[DFT (r2SCAN)] In3Y2 [Fdd2]: spectral extent of optical hyperbolicity = 0.00 eV, average interband contribution to Im(ε) in the 800–2500 nm range = 36
[DFT (r2SCAN)] Ca3In7Pt4 [C2/m]: spectral extent of optical hyperbolicity = 0.00 eV, average interband contribution to Im(ε) in the 800–2500 nm range = 52
[r2SCAN+rVV10] Cu2O4S2Sb2Y [I4/mmm]: spectral extent of optical hyperbolicity = 0.63 eV, average interband contribution to Im(ε) in the 800–2500 nm range = 1.3
[DFT (r2SCAN)] ThCr2Si2-type SrPd2Sb2 [I4/mmm]: spectral extent of optical hyperbolicity = 0.00 eV, average interband contribution to Im(ε) in the 800–2500 nm range = 10
[r2SCAN+rVV10] BaHf4Se8 [R-3m]: spectral extent of optical hyperbolicity = 0.93 eV, average interband contribution to Im(ε) in the 800–2500 nm range = 0.51
[DFT (r2SCAN)] MoNi6Sb [Pmm2]: spectral extent of optical hyperbolicity = 0.00 eV, average interband contribution to Im(ε) in the 800–2500 nm range = 48
[DFT (r2SCAN)] GaPtYZn2 [Imm2]: spectral extent of optical hyperbolicity = 0.00 eV, average interband contribution to Im(ε) in the 800–2500 nm range = 37
[DFT (r2SCAN)] Al4GaPd2 [R-3m]: spectral extent of optical hyperbolicity = 0.00 eV, average interband contribution to Im(ε) in the 800–2500 nm range = 34
[DFT (r2SCAN)] AgAlAu [I4mm]: spectral extent of optical hyperbolicity = 0.00 eV, average interband contribution to Im(ε) in the 800–2500 nm range = 26
[r2SCAN+rVV10] In3Sn3Se8 [R-3m]: spectral extent of optical hyperbolicity = 0.05 eV, average interband contribution to Im(ε) in the 800–2500 nm range = 2.6
[r2SCAN+rVV10] CePb2Rb3S6 [C2/m]: spectral extent of optical hyperbolicity = 0.39 eV, average interband contribution to Im(ε) in the 800–2500 nm range = 1.7
[DFT (r2SCAN)] AgS [Cmcm]: spectral extent of optical hyperbolicity = 0.85 eV, average interband contribution to Im(ε) in the 800–2500 nm range = 3.1